{"compound": "AuSb2Sm", "space_group": "No. 129", "method": "r²SCAN", "superconducting Tc at mu* = 0.10 in the absence of 4f moments [K]": 1.2, "superconducting Tc at mu* = 0.16 in the absence of 4f moments [K]": 0.35}